Within DFT (r2SCAN), ordered Ba0.75Ca0.25Zn (P4/mmm) is found to have an E_above_hull of 58 meV atom⁻¹, an energy of cohesion of 1.93 eV per atom, an electronic DOS g(E_F) of 0.77 per eV per atom, a bare Sommerfeld coefficient of 3.62 mJ/(mol K²) and a density ρ of 4.73 g cm⁻³.
Cr2MnAuN (Pmm2) was studied in DFT (r2SCAN), where its E_above_hull equals 12 meV atom⁻¹, its energy of cohesion equals 4.15 eV per atom, its electronic DOS g(E_F) equals 0.26 per eV per atom, its bare Sommerfeld coefficient equals 3.00 mJ/(mol K²), its density ρ equals 9.45 g cm⁻³ and its spin-orbit-corrected formation energy per atom equals -0.484 eV per atom.
Within PBEsol+DMFT, InCuAuNi (P4_2/mmc) is found to have a Sommerfeld coefficient of 5.188 mJ/(mol K²).
Sc4Ag3NaS8 (R-3m) (temperature: 300) was studied in self-consistent phonons (a learned potential corrected by r²SCAN, on DFT's structure as the potential relaxed it when warm), where its SCPH vibrational entropy S_vib at room temperature (r2SCAN-corrected potential) equals 536 J/(mol K), its dynamical stabilization temperature (SCPH, r2SCAN-corrected potential) equals 0.0 K and its anharmonicity measure σ^A at room temperature without zero-point motion (SCPH, r2SCAN-corrected potential) equals 0.32.
Within r²SCAN+U, NiBa3O5 (I4/mcm) is found to have an E_above_hull of 68 meV atom⁻¹, an electronic DOS g(E_F) of 0.32 per eV per atom, a bare Sommerfeld coefficient of 6.66 mJ/(mol K²) and a density ρ of 5.98 g cm⁻³.
Within DFT (r2SCAN), PdCo6Y12 (Im-3) is found to have an E_above_hull of 62 meV atom⁻¹, an energy of cohesion of 4.42 eV per atom, an electronic DOS g(E_F) of 0.80 per eV per atom, a bare Sommerfeld coefficient of 36.1 mJ/(mol K²) and a density ρ of 5.68 g cm⁻³.
Ba2Au2P (C2/m) was studied in r²SCAN+rVV10, where its E_above_hull equals 87 meV atom⁻¹, its energy of cohesion equals 4.02 eV per atom, its electronic DOS g(E_F) equals 0.47 per eV per atom, its bare Sommerfeld coefficient equals 5.50 mJ/(mol K²), its density ρ equals 7.99 g cm⁻³ and its spin-orbit-corrected formation energy per atom equals -0.888 eV per atom.
6R-lead(II) iodide (PbI2) (R-3m) was studied in r²SCAN+rVV10, where its C_V,m at 50 K equals 55.5 J/(mol K), its C_V,m at 100 K equals 69.0 J/(mol K), its C_V,m at 200 K equals 73.2 J/(mol K), its C_V,m at 298 K equals 74.1 J/(mol K), its C_V,m at 600 K equals 74.7 J/(mol K) and its C_V,m at 1000 K equals 74.7 J/(mol K). Experimentally, PbI2 (P-3m1) has a heat capacity of 77.36 J/(mol K) (298 K).